crystal  space group  method  result
TaSe<sub>2</sub>  P-6m2  r²SCAN+rVV10  volume of the unit cell 267.5 Å³; number of atoms in the cell 12
Ca<sub>3</sub>BiTaO<sub>7</sub>  I4mm  vdW-DF-C09  volume of the unit cell 382.7 Å³; number of formula units Z 2
Ti<sub>2</sub>MoAu  Fm-3m  DFT (PBEsol)  volume of the unit cell (Z = 4) 250.2 Å³; volume per atom 15.63 Å³
CdHg<sub>4</sub>SeTe<sub>4</sub>  Imm2  r²SCANh  volume of the unit cell (20 atoms) 675.5 Å³
Cs<sub>3</sub>Pb<sub>2</sub>I<sub>2</sub>Br<sub>5</sub>  I4/mmm  r²SCAN+rVV10  volume of the unit cell 1048 Å³; number of formula units Z 2
Ti<sub>3</sub>Os<sub>2</sub>Zn  P-3m1  r2SCAN meta-GGA  volume of the unit cell (Z = 1) 88.74 Å³
Hf4S2Se5Te  P3m1  rVV10  volume of the unit cell (12 atoms) 307.4 Å³; volume per atom 25.62 Å³
zinc-blende MgTe  -  r²SCAN+rVV10  volume of the unit cell (Z = 4) 267.3 Å³
PbCaO<sub>2</sub>  P-6m2  r²SCAN+D3(BJ)  volume of the unit cell 61.94 Å³; number of atoms in the cell 4
Tl5CuO2Te  P4/mmm  OFR2  volume of the unit cell (9 atoms) 247.1 Å³
Cs6OSe2  P-3m1  PET-OMAD-S (machine-learned potential)  volume of the unit cell 327.4 Å³; number of formula units Z 1
FeCo  Imma  r2SCAN meta-GGA  volume of the unit cell (Z = 4) 91.12 Å³
V7Ru5Pd4  P4mm  r2SCAN meta-GGA  volume of the unit cell 222.6 Å³; number of formula units Z 1
CaF<sub>2</sub>  Fm-3m  vdW-DF2  volume of the unit cell 170.3 Å³; number of formula units Z 4
W3Au  Pm-3n  SevenNet-l3i5 (machine-learned potential)  volume of the unit cell 132.5 Å³; number of formula units Z 2
Mg4Pd5Sb4  P-4m2  r²SCAN+rVV10  volume of the unit cell 252.7 Å³; number of formula units Z 1; volume per atom 19.44 Å³